Computed values

formula  symmetry  theory  remark  result
AlPSe4  P-42c, No. 112  r2SCAN and r2SCAN+rVV10  signs depend on the cell's orientation  electrons' part of the Pockels coefficient (r41) -3.86 pm/V; electrons' part of the Pockels coefficient (r63) -3.94 pm/V
Zn2GaTaN4  Pmn2_1, No. 31  r2SCAN  signs depend on the cell's orientation  electrons' part of the Pockels coefficient (r33) 1.54 pm/V; electrons' part of the Pockels coefficient (r51) -0.86 pm/V; electrons' part of the Pockels coefficient (r13) -0.91 pm/V; electrons' part of the Pockels coefficient (r23) -1.06 pm/V; electrons' part of the Pockels coefficient (r42) -0.98 pm/V
ZnS  P3m1  r2SCAN  signs depend on the cell's orientation  electrons' part of the Pockels coefficient (r33) -1.54 pm/V; electrons' part of the Pockels coefficient (r13) 0.69 pm/V; electrons' part of the Pockels coefficient (r51) 0.68 pm/V; electrons' part of the Pockels coefficient (r22) 0.00 pm/V
YAuSe2  Pmn2_1, No. 31  r2SCAN and r2SCAN+rVV10  signs depend on the cell's orientation  electrons' part of the Pockels coefficient (r23) -1.14 pm/V; electrons' part of the Pockels coefficient (r42) -1.26 pm/V; electrons' part of the Pockels coefficient (r13) -0.80 pm/V; electrons' part of the Pockels coefficient (r33) -0.81 pm/V; electrons' part of the Pockels coefficient (r51) -0.73 pm/V
WMo2Te6  P3m1  r2SCAN and r2SCAN+rVV10  signs depend on the cell's orientation  electrons' part of the Pockels coefficient (r33) 0.31 pm/V; electrons' part of the Pockels coefficient (r22) 0.09 pm/V; electrons' part of the Pockels coefficient (r51) -0.04 pm/V; electrons' part of the Pockels coefficient (r13) -0.01 pm/V
Sr2ZnSnO5  Cmc2_1, No. 36  r2SCAN  signs depend on the cell's orientation  electrons' part of the Pockels coefficient (r23) -0.18 pm/V; electrons' part of the Pockels coefficient (r33) 0.05 pm/V; electrons' part of the Pockels coefficient (r13) 0.14 pm/V; electrons' part of the Pockels coefficient (r42) -0.20 pm/V; electrons' part of the Pockels coefficient (r51) 0.15 pm/V
CuGaGeTe4  I-4, No. 82  r2SCAN and r2SCAN+rVV10  signs depend on the cell's orientation  electrons' part of the Pockels coefficient (r41) 7.54 pm/V; electrons' part of the Pockels coefficient (r63) 7.42 pm/V; electrons' part of the Pockels coefficient (r51) 2.35 pm/V; electrons' part of the Pockels coefficient (r13) 2.31 pm/V
terbium(III) formate (Tb(HCO2)3)  R3m, No. 160  r2SCAN  signs depend on the cell's orientation  electrons' part of the Pockels coefficient (r22) -0.95 pm/V; electrons' part of the Pockels coefficient (r51) 0.08 pm/V; electrons' part of the Pockels coefficient (r33) 0.26 pm/V; electrons' part of the Pockels coefficient (r13) 0.08 pm/V